Calculated properties

Crystal	Space group	Case	Theory	Remark	Result
BiOS	I4/mmm	(101) surface, top layer Bi, then O	r2SCAN+rVV10	-	computed Eg(surface) 0.58 eV
Mg₃Ba₂H₁₀	C2/m	-	DFT (r2SCAN)	-	C46 0.6 GPa
NaSnN	P63mc	-	r2SCAN+rVV10 and r2SCAN	-	maximum longitudinal piezoelectric modulus e 0.45 C/m2; longitudinal piezoelectric d constant maximised over direction 9.7 pC/N; maximum shear piezoelectric coefficient d 23.3 pC/N; hydrostatic piezoelectric strain coefficient (magnitude) 3.5 pC/N; largest longitudinal piezoelectric voltage constant 90.6 mV m/N; largest squared electromechanical coupling coefficient for thickness vibration 2.3 %
half-Heusler PbAuSc	-	-	DFT (r2SCAN)	-	ΔHf -0.66 eV per atom
Bi2Ti2O7	C2/m	interstitial H	r2SCAN with HSE06 band edges	-	ε(-/+) − Ev 2.89 eV; Ec − ε(-/+) 0.97 eV
TaUSrO₆	P3̄1c	-	r2SCAN+U	-	electron DOS effective mass 16 mₑ; Nc at room temperature 1.5e+21 per cm³; energy separation to the next conduction band of the same spin 0.00 eV; opposite-spin CB edge relative to the overall CB minimum 0.29 eV; density of states effective mass of holes 30 mₑ; hole effective density of states (Nv) at room temperature 4.2e+21 per cm³
Ba2Ge	Pnma	Y on Ba's site, site 4c at 0.15 0.25 0.58	r2SCAN with HSE06 band edges	further charges may be stable	ε(0/+) − Ev 0.31 eV; Ec − ε(0/+) 0.00 eV
Y₂Sb	P4/nmm	-	r2SCAN+rVV10	-	net magnetization 0.09 μB per atom
Na2ThSnSe4	P2/m	-	r2SCAN+rVV10 shifted to the HSE06 gap	-	computed absorption threshold measured from the band-gap energy 0.89 eV; energy at which direct absorption first reaches 10 per micrometre 2.72 eV; α_dir(589 nm) 0.14 per μm; ideal solar cell efficiency η (thickness L = 0.5 μm, direct absorption) 9.8 %
Pd₂RuLa₄	C2/m	-	DFT (r2SCAN)	-	unscreened plasma energy of the conduction electrons 3.03 eV; lowest principal unscreened plasma frequency 2.79 eV; position of the lowest plasmon resonance 10.26 eV; Q_LSP (−ε′/ε″) at 633 nm 0.10; total solar absorptance of an opaque surface 43 %; luminous transmittance T_lum for a 10 nm thin film 27 %
SrN6	P21/m	+0.5% uniaxial strain along [100]	DFT (r2SCAN)	-	strong-absorption edge at α = 10 × 10⁴ cm⁻¹ 4.761 eV; reflectivity R(λ = 589 nm) 11.67 %; RI at 589 nm 2.038; Im(ñ) at 589 nm 0.000; RI at 193 nm 1.065; Im(ñ) at 193 nm 2.538
GaV₈	Fmmm	-	DFT (r2SCAN)	-	product of resistivity and electron mean free path along the least favourable axis 16.1 ×10⁻¹⁶ Ω m²; current spin polarisation P -13 %
In₄Rh₃La	Im3̄m	-	PBEsol+DMFT	-	computed band gap 0.00 eV
Rb₂GeSb₂	Ibam	-	r2SCAN+rVV10	-	computed direct band gap with SOC 0.68 eV
Ta₂Ba₃S₈	P2/m	-	r2SCAN+rVV10	-	electron DOS effective mass 0.51 mₑ; Nc at room temperature 9.2e+18 per cm³; energy separation to the next conduction band 0.31 eV; hole effective mass 1.0 mₑ; density of states effective mass of holes 1.0 mₑ; hole effective density of states (Nv) at room temperature 2.7e+19 per cm³
In₃ZnY₈	P6₃mc	-	DFT (r2SCAN)	-	magnetisation μ0M 0.083 T; electron spin polarisation at εF 40 %